First-principles data

1. Zn2CoTeO6 (C2/c): r2SCAN+U shifted to the HSE06 gap refractive index n (λ → ∞) 1.96, electronic part of the relative permittivity (ε_el) 3.85, refractive index at a wavelength of 589 nm 2.02, static electronic birefringence 0.060, birefringence at a wavelength of 589 nm 0.062, direct absorption onset at α = 1 μm⁻¹ 3.37 eV
2. RbAlF4 (#59): r2SCAN shifted to the HSE06 gap refractive index n (λ → ∞) 1.42, electronic part of the relative permittivity (ε_el) 2.00, refractive index at a wavelength of 589 nm 1.42, static electronic birefringence 0.006, birefringence at a wavelength of 589 nm 0.006, Abbe value 130
3. C18H16Ge (#15): r2SCAN+rVV10 shifted to the HSE06 gap refractive index n (λ → ∞) 1.81, electronic part of the relative permittivity (ε_el) 3.29, refractive index at a wavelength of 589 nm 1.88, static electronic birefringence 0.156, birefringence at a wavelength of 589 nm 0.185, Abbe value 17
4. Rb2LiInH6 (#225): r2SCAN shifted to the HSE06 gap refractive index n (λ → ∞) 1.90, electronic part of the relative permittivity (ε_el) 3.60, refractive index at a wavelength of 589 nm 1.96, direct absorption onset at α = 1 μm⁻¹ 4.42 eV, calculated absorption edge offset above E_g 2.38 eV, direct absorption onset at α = 10 μm⁻¹ 5.18 eV
5. NaMgVCl6 (#163): r2SCAN+U shifted to the HSE06 gap refractive index n (λ → ∞) 1.75, electronic part of the relative permittivity (ε_el) 3.07, refractive index at a wavelength of 589 nm 1.79, static electronic birefringence 0.027, birefringence at a wavelength of 589 nm 0.030, Abbe value 24
6. Hg3SiO2F6 (#164): r2SCAN+rVV10 shifted to the HSE06 gap refractive index n (λ → ∞) 1.72, electronic part of the relative permittivity (ε_el) 2.95, refractive index at a wavelength of 589 nm 1.75, static electronic birefringence 0.158, birefringence at a wavelength of 589 nm 0.174, Abbe value 33
7. AgTe (#62): r2SCAN+rVV10 shifted to the HSE06 gap refractive index n (λ → ∞) 4.27, electronic part of the relative permittivity (ε_el) 18.2, refractive index at a wavelength of 589 nm 4.14, static electronic birefringence 1.262, birefringence at a wavelength of 589 nm 0.332, direct absorption onset at α = 1 μm⁻¹ 0.95 eV
8. CaCu2O3 (#65): r2SCAN shifted to the HSE06 gap refractive index n (λ → ∞) 2.39, electronic part of the relative permittivity (ε_el) 5.72, refractive index at a wavelength of 589 nm 2.60, static electronic birefringence 0.984, birefringence at a wavelength of 589 nm 1.314, direct absorption onset at α = 1 μm⁻¹ 3.57 eV
9. C14H17BF2N4 (#2): r2SCAN+rVV10 shifted to the HSE06 gap refractive index n (λ → ∞) 2.27, electronic part of the relative permittivity (ε_el) 5.13, static electronic birefringence 1.592, birefringence at a wavelength of 589 nm 1.825, direct absorption onset at α = 1 μm⁻¹ 1.44 eV, calculated absorption edge offset above E_g 0.02 eV
10. Ba3CaFe2O9 (#194): r2SCAN+U shifted to the HSE06 gap refractive index n (λ → ∞) 2.33, electronic part of the relative permittivity (ε_el) 5.43, refractive index at a wavelength of 589 nm 2.52, static electronic birefringence 0.096, birefringence at a wavelength of 589 nm 0.141, Abbe value 7.5
11. C28H24Cu2N6O12 (#2): r2SCAN+rVV10 shifted to the HSE06 gap refractive index n (λ → ∞) 1.81, electronic part of the relative permittivity (ε_el) 3.29, refractive index at a wavelength of 589 nm 1.86, static electronic birefringence 0.466, birefringence at a wavelength of 589 nm 0.525, Abbe value 21
12. BSeF (#6): r2SCAN+rVV10 shifted to the HSE06 gap refractive index n (λ → ∞) 2.11, electronic part of the relative permittivity (ε_el) 4.44, refractive index at a wavelength of 589 nm 2.17, static electronic birefringence 0.368, birefringence at a wavelength of 589 nm 0.421, Abbe value 26